Simulation summary

- Ba3In4O9 (R32): r2SCAN meta-GGA total magnetic moment 0.00 μB/formula unit